Formula & Symmetry & Functional & Depth of the self-trapped hole's level [eV] & Hole self-trapping energy [eV] & Depth of the level of a hole self-trapped on O [eV] \\
\hline
MgHfO3 & R3c & r²SCAN & 2.14 & 0.80 & 2.14 \\